{"compound": "TaGaAs", "space_group": "C2, No. 5", "method": "GGA-PBE", "cell volume V [Å³]": 300.9, "number of atoms in the cell": 18}